DFT results

At the r2SCAN level, Hf7 O16 Zr1 [I-4m2, #119] shows a constant-volume heat capacity at 50 K of 86 J/(mol K), a constant-volume heat capacity at 100 K of 199 J/(mol K), a constant-volume heat capacity at 200 K of 360 J/(mol K), a constant-volume heat capacity at 298 K of 454 J/(mol K), a constant-volume heat capacity at 600 K of 552 J/(mol K) and a constant-volume heat capacity at 1000 K of 581 J/(mol K).
According to r2SCAN, Al3 Er3 Ge2 Ni1 [P-62m, #189] has a constant-volume heat capacity at 50 K of 58.5 J/(mol K), a constant-volume heat capacity at 100 K of 137.7 J/(mol K), a constant-volume heat capacity at 200 K of 194.4 J/(mol K), a constant-volume heat capacity at 298 K of 209.7 J/(mol K), a constant-volume heat capacity at 600 K of 220.5 J/(mol K) and a constant-volume heat capacity at 1000 K of 223.2 J/(mol K).
At the r2SCAN level, Ge2 P2 Sr1 [P4_2mc, #105] shows a constant-volume heat capacity at 50 K of 37.0 J/(mol K), a constant-volume heat capacity at 100 K of 72.0 J/(mol K), a constant-volume heat capacity at 200 K of 103.5 J/(mol K), a constant-volume heat capacity at 298 K of 114.0 J/(mol K), a constant-volume heat capacity at 600 K of 122.0 J/(mol K) and a constant-volume heat capacity at 1000 K of 123.5 J/(mol K).
At the r2SCAN level, Gd2 O9 W2 [P2_1/c, #14] shows a constant-volume heat capacity at 50 K of 46 J/(mol K), a constant-volume heat capacity at 100 K of 109 J/(mol K), a constant-volume heat capacity at 200 K of 196 J/(mol K), a constant-volume heat capacity at 298 K of 244 J/(mol K), a constant-volume heat capacity at 600 K of 298 J/(mol K) and a constant-volume heat capacity at 1000 K of 315 J/(mol K).
According to r²SCAN+rVV10, Bi4 Mg5 Sr1 [P-3m1, #164] has a constant-volume heat capacity at 50 K of 108 J/(mol K), a constant-volume heat capacity at 100 K of 181 J/(mol K), a constant-volume heat capacity at 200 K of 227 J/(mol K), a constant-volume heat capacity at 298 K of 239 J/(mol K), a constant-volume heat capacity at 600 K of 247 J/(mol K) and a constant-volume heat capacity at 1000 K of 248 J/(mol K).
At the r²SCAN+rVV10 level, Cs2MnSe2 [Ibam] shows a constant-volume heat capacity at 50 K of 71.0 J/(mol K), a constant-volume heat capacity at 100 K of 102.0 J/(mol K), a constant-volume heat capacity at 200 K of 117.5 J/(mol K), a constant-volume heat capacity at 298 K of 121.5 J/(mol K), a constant-volume heat capacity at 600 K of 124.0 J/(mol K) and a constant-volume heat capacity at 1000 K of 124.5 J/(mol K).
At the r²SCAN+rVV10 level, CsCl-type TlI [Pm-3m] shows a constant-volume heat capacity at 50 K of 42.6 J/(mol K), a constant-volume heat capacity at 100 K of 47.8 J/(mol K), a constant-volume heat capacity at 200 K of 49.4 J/(mol K), a constant-volume heat capacity at 298 K of 49.6 J/(mol K), a constant-volume heat capacity at 600 K of 49.8 J/(mol K) and a constant-volume heat capacity at 1000 K of 49.8 J/(mol K). Measurements on TlI (Cmcm) find a heat capacity of 52.51 J/(mol K) (298 K).
According to r2SCAN, K1 N1 O2 [P2_1/c, #14] has a constant-volume heat capacity at 50 K of 32.8 J/(mol K), a constant-volume heat capacity at 100 K of 57.6 J/(mol K), a constant-volume heat capacity at 200 K of 70.8 J/(mol K), a constant-volume heat capacity at 298 K of 76.0 J/(mol K), a constant-volume heat capacity at 600 K of 88.0 J/(mol K) and a constant-volume heat capacity at 1000 K of 94.4 J/(mol K). Experimentally, K1 N1 O2 (rhombic) has a heat capacity of 25.67 cal/(mol K) (298 K).